First-principles data

Task: estimate the r2SCAN result for Th8Co5Si9 in Amm2.
Answer: volume of the unit cell 930.6 Å³, number of atoms in the cell 44 and volume per atom 21.15 Å³

Q: What does PBE give for MgCo₆Ge₆ in P6/mmm?
A: The volume of the conventional unit cell is 171.5 Å³, the number of atoms in the cell is 13 and the volume per atom is 13.19 Å³.

Q: What does r2SCAN give for Y3WHf3N8 in R-3m?
A: The unit cell volume (hexagonal axes) is 589.3 Å³ and the number of atoms in the cell is 45.

Task: estimate the HSE06 result for Mg4Ag2InGaS8 in Amm2.
Answer: cell volume 732.7 Å³ and number of atoms in the cell 32

Task: estimate the PET-OMAD-S (machine-learned potential) result for Zr₈In₄Cd₃Ga in I4/mmm.
Answer: cell volume 658.1 Å³, number of atoms in the cell 32 and volume per atom 20.57 Å³

Q: What does TM give for Sr₄AsP₁₁ in P1?
A: The unit-cell volume (16 atoms) is 366.2 Å³ and the volume per atom is 22.89 Å³.

Task: estimate the r2SCAN+rVV10 result for NaLuHf2O6 in Pmn21.
Answer: cell volume 244.0 Å³, number of formula units Z 2 and volume per atom 12.20 Å³

Task: estimate the PET-OMat-S (machine-learned potential) result for AgAuSb₂Te₂ in Cm.
Answer: unit cell volume (Z = 2) 348.7 Å³